Simulation summary

trigonal C2 Si1 Ta1 Ti2 in P3m1, trigonal by PBEsol => conventional cell volume (Z = 2) 144.7 Å³
NaBa3N in P63/mmc by PET-OMat-S (machine-learned potential) => conventional cell volume (10 atoms) 436.3 Å³
orthorhombic O6 Pt1 Sc2 Zr1 in Cmmm, orthorhombic by r2SCAN => conventional cell volume (Z = 2) 240.0 Å³
monoclinic Ag1 Cd1 Cu1 Se2 Si1 Te2 in C2, monoclinic by HSE06 => conventional cell volume (16 atoms) 431.7 Å³
WC in F-43m by MACE-MPA-0 (machine-learned potential) => conventional cell volume (8 atoms) 100.3 Å³
tetragonal Sb2 Zr1 in P4/nmm, tetragonal by r2SCAN => conventional cell volume 147.6 Å³, number of atoms in the cell 6
hexagonal Ca1 H6 Lu1 Na1 in P-6, hexagonal by HSE06 => conventional cell volume 98.27 Å³, number of formula units Z 1, volume per atom 10.92 Å³
Ni5Si4 in P21/m by r2SCAN => conventional cell volume 213.7 Å³, number of formula units Z 2
CsNaPaBr6 in P-31c by r²SCAN+rVV10 => conventional cell volume 747.5 Å³, number of atoms in the cell 18
tetragonal Na1 O4 Rb1 Se1 in I-4, tetragonal by PBEsol => conventional cell volume 305.1 Å³, number of formula units Z 2, volume per atom 21.79 Å³
orthorhombic Cd1 O4 Ti1 Zn1 in Cmcm, orthorhombic by r2SCAN => conventional cell volume 359.8 Å³, number of formula units Z 4
trigonal Be1 Cd5 S6 in P3m1, trigonal by r2SCAN => conventional cell volume (12 atoms) 284.2 Å³, volume per atom 23.68 Å³
cubic Ca1 O6 Sr1 Ti1 Zr1 in F-43m, cubic by r2SCAN => conventional cell volume 514.8 Å³, number of formula units Z 4
cubic Bi1 Cs1 F6 in Fm-3m, cubic by r2SCAN => conventional cell volume (32 atoms) 993.6 Å³
MnRh2Al3 in P4/mmm by AM05 => conventional cell volume 76.99 Å³, number of formula units Z 1, volume per atom 12.83 Å³
U2OsAl3 in P63/mmc by r2SCAN => conventional cell volume 226.1 Å³, number of atoms in the cell 12